Calculated properties

LiNbN2 (P21/m) by r2SCAN → volume of the unit cell 84.08 Å³, number of formula units Z 2, volume per atom 10.51 Å³
Ni$_{3}$B$_{2}$ (#74) by PET-OMat-S (machine-learned potential) → volume of the conventional unit cell (Z = 4) 188.0 Å³